DFT results

r2SCAN+rVV10 run on C6H13NO3 [P-1] finished: incompressibility = 11 GPa